DFT results

r2SCANh predicts that trigonal Ge1 Si2 in P3̄m1 ((0001)-plane biaxial strain: -0.5%) has a computed energy gap of 1.14 eV.
r²SCAN predicts that tetragonal Cd1 Li4 Mg1 Sn2 in P4̄m2 has a computed energy gap of 0.00 eV.
HSE06 gives monoclinic P2 S7 Sm1 Tl2 in C2/c (remark: 4f levels left out) a computed energy gap of 3.09 eV.
PBEsol gives rhombohedral ordered Ge₀.₅Si₀.₅C in R3m (at p = 10 GPa) (remark: doubtful: the gap is so narrow that the bands may be crossed or inverted) a computed energy gap of 0.11 eV.
HSE06 gives orthorhombic Al1 Ca3 Sb3 in Pnma a computed energy gap of 0.80 eV. Measurements on it find a band gap of 0.65 eV.
r2SCAN+rVV10 predicts that monoclinic Br5 F1 Ge3 in Cm has a computed energy gap of 2.73 eV.
HSE06 gives the random-alloy phase of As₂S₁.₁₂₅Se₁.₈₇₅ in P2₁/c a computed energy gap of 2.20 eV.
HSEsol predicts that Y2Rh2Cu in Immm has a computed energy gap of 0.00 eV.
r2SCAN+rVV10 gives monoclinic ordered ZrTe₀.₂₅S₂.₇₅ in Pm a computed energy gap of 0.36 eV.
HSE06 gives tetragonal Sb2 Si1 Zn1 in I4̄2d a computed energy gap of 1.18 eV.
DD-r2SCANH gives A-type Pr₂O₃ (at the r2SCAN geometry) (remark: 4f levels left out) a computed energy gap of 6.00 eV. In experiments on it, the band gap is 3.8 eV (hexagonal).
HSE06 gives orthorhombic Ir1 Rh1 W2 in Cmmm a computed energy gap of 0.00 eV.
HSE06 predicts that monoclinic Ca7 H26 Ra6 in C2/m has a computed energy gap of 3.46 eV.
HSE06 predicts that C22H44N2O4 in P-1 has a computed energy gap of 6.84 eV.
r2SCAN+rVV10 gives K2Na4BiSb in P-6m2 a computed energy gap of 0.40 eV.
HSE06 predicts that Cu2NiS3 in Imm2 has a computed energy gap of 0.00 eV.
PBEsol+DMFT gives Mo3MnIn2C2 in P3m1 a computed energy gap of 0.00 eV.